titanium nickel silicide (Ti$_3$Ni$_2$Si$_4$) [C2/m, #12]; DFT-r2SCAN; hull distance: 59 meV per atom; cohesive energy E$_c$: 5.38 eV per atom; total density of states (TDOS) at E$_F$: 0.44 per eV per atom; unenhanced Sommerfeld coefficient γ: 9.27 mJ/(mol K²); volumetric mass density: 5.09 g/cm³
Y-Ti-Al compound YTiAl$_4$ [F-43m, #216]; DFT-r2SCAN; hull distance: 89 meV per atom; cohesive energy E$_c$: 4.30 eV per atom; total density of states (TDOS) at E$_F$: 0.34 per eV per atom; unenhanced Sommerfeld coefficient γ: 4.74 mJ/(mol K²); volumetric mass density: 3.73 g/cm³